Calculated properties

According to r2SCAN, CaCd2Zn2Te5 in R3m has a unit cell volume (hexagonal axes, Z = 3) of 1021 Å³.

According to HSE06, monoclinic Cs2PbGe2Te4 in C2/m has a cell volume (18 atoms) of 683.3 Å³.